Calculated properties

Q: What does DFT-r2SCAN give for BaMn2P2 in I4/mmm?
A: The ⟨μ_spin(Mn)⟩ including induced moments is 4.3 μ_B.

Q: What does DFT-HSE06 give for Ca2AsH in P4/nmm?
A: The calculated energy band gap is 1.48 eV.